{"compound": "orthorhombic LaSr2F8", "space_group": "Immm", "method": "r²SCAN", "rms displacement u_rms of Sr along [100] at T = 298 K [Å]": 0.089, "Sr rms displacement from equilibrium along b, ⟨u_b²⟩^(1/2), at 298 K [Å]": 0.095, "root mean square atomic displacement (Sr, ∥ c, 298 K) [Å]": 0.089, "rms displacement u_rms of La along [100] at T = 298 K [Å]": 0.081, "La rms displacement from equilibrium along b, ⟨u_b²⟩^(1/2), at 298 K [Å]": 0.104, "root mean square atomic displacement (La, ∥ c, 298 K) [Å]": 0.080}